Calculated properties

| formula | symmetry | theory | remark | result |
|---|---|---|---|---|
| NZr | P6₃/mmc | r2SCAN | - | unit-cell volume (4 atoms) 48.27 Å³ |
| PdSn₄ | Ccce | r2SCAN | - | unit-cell volume (Z = 4) 483.9 Å³ |
| Os₅Ta₃ | Cmmm | PBE | - | unit-cell volume 252.5 Å³; number of formula units Z 2 |
| FeGdGe₂ | Cmcm | PBEsol | - | unit-cell volume 282.0 Å³; number of atoms in the cell 16 |
| zinc-blende BiIn | - | PET-OMat-S (machine-learned potential) | - | unit-cell volume 323.3 Å³; number of formula units Z 4 |
| Ta2PdS6 | C2/m | rev-vdW-DF2 | - | unit-cell volume (18 atoms) 345.1 Å³ |
| AlAu₂BO₄ | I-4 | r2SCAN | - | unit-cell volume (16 atoms) 177.4 Å³ |
| Al₆As₅GaP₂ | R3m | PBEsol | - | unit-cell volume (hexagonal axes) 928.3 Å³; number of atoms in the cell 42 |
| FOSb | P2₁ | HSE06+D3(BJ) | - | unit-cell volume (6 atoms) 93.22 Å³ |
| RhSiV₆ | Pm-3 | MS-B86bl | - | unit-cell volume (Z = 1) 105.1 Å³ |
| TiNbC2 | P4/mmm | PBE | - | unit-cell volume (Z = 1) 43.05 Å³ |
| InK₂Tl | F-43m | PBEsol | - | unit-cell volume (Z = 4) 507.1 Å³ |
| LiMnOSb | Pmma | r2SCAN | - | unit-cell volume 132.6 Å³; number of formula units Z 2; volume per atom 16.57 Å³ |
| Ge₃Si | R3m | LDA | - | unit-cell volume (hexagonal axes) 259.3 Å³; number of formula units Z 3 |
| SSe₅Sn₄ | P2/m | r²SCAN+D3(BJ) | - | unit-cell volume 255.0 Å³; number of formula units Z 1 |
| Ni₂PrSb₂ | I4/mmm | PET-OMat-S (machine-learned potential) | not the ground state | unit-cell volume (10 atoms) 205.2 Å³; volume per atom 20.52 Å³ |
| Na2Zn2SbAs | P-4m2 | SevenNet-l3i5 (machine-learned potential) | - | unit-cell volume (6 atoms) 140.2 Å³ |
| BeMnO₃ | Fddd | r²SCAN+U | - | unit-cell volume (80 atoms) 676.8 Å³ |
| Ru3NiSi8 | Cmmm | PET-OMat-S (machine-learned potential) | - | unit-cell volume (24 atoms) 356.2 Å³ |
| Co₃Pt₄Rh | Pmma | r2SCAN | - | unit-cell volume (16 atoms) 220.3 Å³ |
| CaMg5Bi4 | P-3m1 | r2SCAN | - | unit-cell volume (Z = 1) 290.2 Å³ |
| Ga₂Se₃ | I4₁md | r2SCAN | - | unit-cell volume 562.3 Å³; number of atoms in the cell 20 |
| GeSSc₄Se₂ | P2/m | LDA | - | unit-cell volume (8 atoms) 148.9 Å³ |
| BaO₆Ru₂Sr | Fm-3m | PET-OMat-S (machine-learned potential) | - | unit-cell volume (40 atoms) 516.8 Å³ |